Computed values

HSE run on orthorhombic Sm₂PdO₄ in Cmce finished: unit cell volume = 388.4 Å³, number of atoms in the cell = 28, volume per atom = 13.87 Å³
GGA-PBEsol run on tetragonal SrCaTi₂O₆ in I4̄2m finished: unit cell volume (20 atoms) = 228.3 Å³
r²SCAN run on rhombohedral PdZnF₆ in R3̄ finished: unit cell volume (hexagonal axes) = 290.0 Å³, number of formula units Z = 3, volume per atom = 12.09 Å³
r²SCAN+rVV10 run on PbAu2O5 in C2/c finished: unit cell volume (32 atoms) = 405.4 Å³, volume per atom = 12.67 Å³